Calculated properties

At the HSE level, low-temperature orthorhombic sodium cyanide [#59] shows a unit-cell volume of 97.20 Å³ and a number of formula units Z of 2. At the GGA-PBEsol level, PbCuSeF [#129] shows a unit-cell volume of 142.2 Å³ and a number of atoms in the cell of 8. According to r²SCAN, EuAl2Ge2 [P-3m1] has a unit-cell volume (Z = 1) of 110.6 Å³. At the GGA-PBEsol level, Fe2NiB2 [P2/m] shows a unit-cell volume (Z = 1) of 42.04 Å³. At the r²SCAN level, Li$_2$RaSnSe$_4$ (lithium radium tin selenide) [#121] shows a unit-cell volume of 453.5 Å³ and a number of atoms in the cell of 16. At the GGA-PBE level, L21 Ni$_2$MnGa shows a unit-cell volume (Z = 4) of 195.5 Å³. According to GGA-PBEsol, CdBeSSe [#156] has a unit-cell volume (4 atoms) of 82.57 Å³. At the MACE-MPA-0+D3(BJ) (machine-learned potential) level, LaYO3 [P-6m2] shows a unit-cell volume (5 atoms) of 103.3 Å³.